With PET-OMat-S (machine-learned potential), we obtain for KFeSe₂ in C2/c, #15 (remark: not the ground state) a cell volume V (16 atoms) of 446.7 Å³ and a volume per atom of 27.92 Å³. With BEEF-vdW, we obtain for NiIn in P6₃/mmc, #194 a cell volume V (Z = 2) of 73.88 Å³. Calculations on MgSc₃N in Pm-3m, #221 with LDA yield a cell volume V of 86.53 Å³, a number of atoms in the cell of 5 and a volume per atom of 17.31 Å³. With LDA, we obtain for HfInSe2 in R3m a cell volume V (hexagonal axes) of 284.7 Å³, a number of atoms in the cell of 12 and a volume per atom of 23.73 Å³.